DFT results

Compound & Space group & Theory & Result \\
\hline
Ho3Hf5Os8 & Pm-3m & DFT-r2SCAN & unit cell volume 283.7 Å³; number of formula units Z 1 \\
MgMn$_3$O$_8$Zn & No. 186 & PBE+U & unit cell volume 276.4 Å³; number of atoms in the cell 26 \\